Computed values

We ran r²SCAN+rVV10 on CaSrBa$_{2}$Sb$_{2}$O (Immm, No. 71) and found that its Sr quadrupolar coupling magnitude is 66.4 MHz, its highest Sr NQR frequency is 11.1 MHz, its EFG V$_{zz}$ (Ca) is -3.75 ×10²¹ V/m², its EFG asymmetry parameter η at the Ca site is 0.07, its Ca quadrupolar coupling magnitude is 3.70 MHz and its highest Ca NQR frequency is 0.793 MHz.
When VCaP$_{2}$O$_{7}$ (P$\bar{1}$, No. 2) is calculated with r²SCAN+U, the V quadrupolar coupling magnitude is 1.21 MHz and the highest V NQR frequency is 0.254 MHz.
When Nd2ONCl (P3m1) is calculated with r2SCAN, the N quadrupolar coupling magnitude is 0.363 MHz, the highest N NQR frequency is 0.273 MHz, the EFG V$_{zz}$ (Cl) is 1.82 ×10²¹ V/m², the EFG asymmetry parameter η at the Cl site is 0.00, the Cl quadrupolar coupling magnitude is 3.60 MHz and the highest Cl NQR frequency is 1.80 MHz.
We ran r2SCAN on the Pd-Au-Zn compound PdAu$_{6}$Zn$_{2}$ (C2/m, No. 12) and found that its Zn quadrupolar coupling magnitude is 14.8 MHz and its highest Zn NQR frequency is 4.30 MHz.
When the lanthanum scandium nickel silicide LaScNi$_{2}$Si$_{4}$ (Amm2, No. 38) is calculated with r2SCAN, the Sc quadrupolar coupling magnitude is 4.06 MHz and the highest Sc NQR frequency is 0.829 MHz.
We ran r2SCAN on VRh6Ga (P4/mmm) and found that its Ga quadrupolar coupling magnitude is 4.05 MHz and its highest Ga NQR frequency is 2.03 MHz.
When the rubidium barium bismuth oxide RbBa$_{2}$BiO$_{5}$ (Immm, No. 71) is calculated with r2SCAN, the Ba quadrupolar coupling magnitude is 49.3 MHz, the highest Ba NQR frequency is 28.2 MHz, the EFG V$_{zz}$ (Bi) is 31.0 ×10²¹ V/m², the EFG asymmetry parameter η at the Bi site is 0.51, the Bi quadrupolar coupling magnitude is 316 MHz and the highest Bi NQR frequency is 51.6 MHz.
When ScHf2Zr (Imm2) is calculated with r2SCAN, the Hf quadrupolar coupling magnitude is 1403 MHz, the highest Hf NQR frequency is 301 MHz, the EFG V$_{zz}$ (Zr) is -3.98 ×10²¹ V/m², the EFG asymmetry parameter η at the Zr site is 0.64, the Zr quadrupolar coupling magnitude is 16.9 MHz and the highest Zr NQR frequency is 4.76 MHz.
We ran r2SCAN on CuGaS$_{2}$O$_{8}$ (C2/m, No. 12) and found that its Ga quadrupolar coupling magnitude is 4.62 MHz, its highest Ga NQR frequency is 2.34 MHz, its EFG V$_{zz}$ (S) is -1.88 ×10²¹ V/m², its EFG asymmetry parameter η at the S site is 0.83, its S quadrupolar coupling magnitude is 3.16 MHz and its highest S NQR frequency is 1.75 MHz.
We ran r²SCAN+rVV10 on PdC$_{6}$N$_{2}$H$_{18}$Cl$_{2}$ (C2/m, No. 12) and found that its Cl quadrupolar coupling magnitude is 30.5 MHz and its highest Cl NQR frequency is 15.4 MHz.
When perovskite CoRbF$_{3}$ is calculated with r²SCAN+U, the Co quadrupolar coupling magnitude is 94.3 MHz, the highest Co NQR frequency is 20.2 MHz, the EFG V$_{zz}$ (F) is 9.57 ×10²¹ V/m² and the EFG asymmetry parameter η at the F site is 0.15.
We ran r²SCAN+rVV10 on C$_{11}$H$_{11}$NO$_{5}$Zn (P2$_{1}$, No. 4) and found that its Zn quadrupolar coupling magnitude is 20.7 MHz and its highest Zn NQR frequency is 5.85 MHz.
We ran r2SCAN on the Zr-Pd-Zn-Al compound Zr$_{2}$Pd$_{4}$ZnAl (P$\bar{3}$m1, No. 164) and found that its Zn quadrupolar coupling magnitude is 19.3 MHz, its highest Zn NQR frequency is 5.79 MHz, its EFG V$_{zz}$ (Al) is 3.64 ×10²¹ V/m², its EFG asymmetry parameter η at the Al site is 0.00, its Al quadrupolar coupling magnitude is 12.9 MHz and its highest Al NQR frequency is 3.87 MHz.
We ran r2SCAN on the sodium strontium platinum oxide NaSr$_{3}$PtO$_{6}$ (R$\bar{3}$c, No. 167) and found that its Sr quadrupolar coupling magnitude is 42.2 MHz, its highest Sr NQR frequency is 6.97 MHz, its EFG V$_{zz}$ (O) is 11.2 ×10²¹ V/m², its EFG asymmetry parameter η at the O site is 0.15, its O quadrupolar coupling magnitude is 6.92 MHz and its highest O NQR frequency is 2.07 MHz.
When C10H8CdCl2I2N2 (P21/c) is calculated with r²SCAN+rVV10, the Cl quadrupolar coupling magnitude is 70.8 MHz and the highest Cl NQR frequency is 35.4 MHz.
When KZnCrTe3 (P21/m) is calculated with r²SCAN+rVV10, the Zn quadrupolar coupling magnitude is 7.28 MHz, the highest Zn NQR frequency is 2.18 MHz, the EFG V$_{zz}$ (Cr) is 1.33 ×10²¹ V/m², the EFG asymmetry parameter η at the Cr site is 0.51, the Cr quadrupolar coupling magnitude is 4.84 MHz and the highest Cr NQR frequency is 2.52 MHz.
When LiBr·2H$_{2}$O (P2$_{1}$/c, No. 14) is calculated with r²SCAN+rVV10, the Br quadrupolar coupling magnitude is 12.7 MHz and the highest Br NQR frequency is 6.75 MHz.
We ran r²SCAN+rVV10 on TlBiMgBr6 (P-31c) and found that its Br quadrupolar coupling magnitude is 133 MHz and its highest Br NQR frequency is 75.4 MHz.
We ran r²SCAN+U on BaV$_{2}$P$_{4}$O$_{14}$ (P$\bar{1}$, No. 2) and found that its V quadrupolar coupling magnitude is 10.5 MHz and its highest V NQR frequency is 2.25 MHz.
We ran r²SCAN+rVV10 on the cesium silver hafnium chloride CsAgHfCl$_{6}$ (P$\bar{3}$1c, No. 163) and found that its Cl quadrupolar coupling magnitude is 11.3 MHz and its highest Cl NQR frequency is 6.08 MHz.
When RbLaO2 (R-3m) is calculated with r2SCAN, the La quadrupolar coupling magnitude is 96.8 MHz, the highest La NQR frequency is 20.7 MHz, the EFG V$_{zz}$ (O) is 1.03 ×10²¹ V/m², the EFG asymmetry parameter η at the O site is 0.00, the O quadrupolar coupling magnitude is 0.639 MHz and the highest O NQR frequency is 0.192 MHz.
We ran r²SCAN+U on CsK2CrO4 (I-42m) and found that its K quadrupolar coupling magnitude is 5.90 MHz, its highest K NQR frequency is 2.95 MHz, its EFG V$_{zz}$ (Cr) is -8.29 ×10²¹ V/m², its EFG asymmetry parameter η at the Cr site is 0.00, its Cr quadrupolar coupling magnitude is 30.1 MHz and its highest Cr NQR frequency is 15.0 MHz.
When BiSr$_{4}$SbO (Cmcm, No. 63) is calculated with r²SCAN+rVV10, the Sb quadrupolar coupling magnitude is 50.7 MHz, the highest Sb NQR frequency is 14.4 MHz, the EFG V$_{zz}$ (O) is 4.00 ×10²¹ V/m², the EFG asymmetry parameter η at the O site is 0.00, the O quadrupolar coupling magnitude is 2.48 MHz and the highest O NQR frequency is 0.743 MHz.
When the Mg-Hf-Co compound MgHfCo$_{2}$ (P4/mmm, No. 123) is calculated with r2SCAN, the Hf quadrupolar coupling magnitude is 1077 MHz, the highest Hf NQR frequency is 231 MHz, the EFG V$_{zz}$ (Co) is -1.02 ×10²¹ V/m², the EFG asymmetry parameter η at the Co site is 0.00, the Co quadrupolar coupling magnitude is 10.4 MHz and the highest Co NQR frequency is 2.22 MHz.